Task: estimate the PBE result for TlAsSe2 in P2_1/c.
Answer: conventional cell volume (64 atoms) 1944 Å³